Computed values

DFT (r2SCAN) predicts that ScAuAl (P$\bar{6}$2m, No. 189) has a ΔE$_f$ of -0.84 eV/atom.
SCAN gives NaIn2I2Cl (C2/c) (remark: doubtful: it includes the strain energy of another functional's geometry) a ΔE$_f$ of -1.07 eV/atom.
TPSS gives AuCu$_6$Zn (P4/mmm, No. 123) (remark: doubtful: it includes the strain energy of another functional's geometry) a ΔE$_f$ of -0.05 eV/atom.
r2SCAN+rVV10 gives Sc$_2$Sn$_2$O$_5$ (P2$_1$/c, No. 14) a ΔE$_f$ of -2.77 eV/atom.
DFT (r2SCAN) gives La$_2$Ni$_4$GeSb$_3$ (P4mm, No. 99) a ΔE$_f$ of -0.69 eV/atom.
rev-vdW-DF2 predicts that LuRu (Pm-3m) has a ΔE$_f$ of -0.40 eV/atom.
DFT (r2SCAN) predicts that ordered Ge$_{0.5}$Si$_{0.5}$As (Cm, No. 8) has a ΔE$_f$ of -0.05 eV/atom.
r2SCAN+U gives BaCuInF$_7$ (P2$_1$/c, No. 14) a ΔE$_f$ of -2.97 eV/atom.
DFT-PBEsol predicts that VOs (Pm$\bar{3}$m, No. 221) has a ΔE$_f$ of -0.23 eV/atom.
DFT-PBEsol predicts that W$_2$Rh$_4$CuNi (P4/mmm, No. 123) ((1+1) SL) has a ΔE$_f$ of -0.18 eV/atom.
DFT (r2SCAN) predicts that Ce3As2N2 (C2/m) has a ΔE$_f$ of -1.58 eV/atom.
DFT (r2SCAN) gives Cu2HgSiTe2Se2 (C2) a ΔE$_f$ of -0.24 eV/atom.
DFT (r2SCAN) predicts that SnB$_2$O$_4$ (Ama2, No. 40) has a ΔE$_f$ of -2.10 eV/atom.
DFT (r2SCAN) predicts that Ba2Mg2Se3S (Pmm2) has a ΔE$_f$ of -1.95 eV/atom.
DFT (r2SCAN) gives Sc$_4$MgSi$_2$ (Ibam, No. 72) a ΔE$_f$ of -0.60 eV/atom.
DFT (r2SCAN) predicts that GdMn$_2$Ge$_2$ (I4/mmm, No. 139) has a ΔE$_f$ of -0.58 eV/atom.